Calculated properties

Ti4Ni2O (space group Fd-3m) | B3LYP | unit cell volume 1473 Å³ | number of atoms in the cell 112
Ta$_6$CN$_2$ (space group P312, no. 149) | r²SCAN+SOC | cell volume (Z = 1) 120.6 Å³ | volume per atom 13.40 Å³
CuCoO$_2$ delafossite | SevenNet-0 (machine-learned potential) | unit-cell volume (hexagonal axes, 12 atoms) 134.9 Å³
Sr$_2$CuAgP$_2$ (space group P$\bar{6}$m2, no. 187) | PET-OMat-S (machine-learned potential) | unit cell volume (6 atoms) 134.9 Å³
Pb$_5$S$_2$SeTe$_2$ (space group I4mm, no. 107) | PET-MAD-S 1.6 (machine-learned potential) | cell volume 625.4 Å³ | number of formula units Z 2
AgCuO$_2$ (space group C2/m, no. 12) | DFT-r2SCAN | unit cell volume 96.08 Å³ | number of atoms in the cell 8
SrMgPF (space group P4/nmm) | DFT-r2SCAN | cell volume V 158.5 Å³ | number of formula units Z 2 | volume per atom 19.81 Å³
Li4Mg2Os2O9 (space group C2/m) | DFT-r2SCAN | unit cell volume 331.8 Å³ | number of formula units Z 2
CoPtF$_6$ (space group R$\bar{3}$, no. 148) | r²SCAN+U | unit cell volume (hexagonal axes) 295.9 Å³ | number of atoms in the cell 24
AlTa$_4$S$_8$ (space group P6$_3$/mmc, no. 194) | DFT-r2SCAN | conventional cell volume (Z = 2) 464.6 Å³
Pt$_2$TaSi (space group Pmc2$_1$, no. 26) | PET-OMAD-S (machine-learned potential) | volume of the conventional unit cell 122.7 Å³ | number of formula units Z 2
Ba2CdUO6 (space group Fm-3m) | DFT-r2SCAN | unit cell volume (40 atoms) 647.6 Å³